Computed values

trigonal Cl6 Na1 Ni1 Rb2 (P3̄m1) | r2SCAN+U+rVV10 | distance to the convex hull: 72 meV/atom | DOS at EF: 0.22 per eV per atom | Sommerfeld constant without mass enhancement: 5.3 mJ/(mol K²) | mass density: 2.98 g/cm^3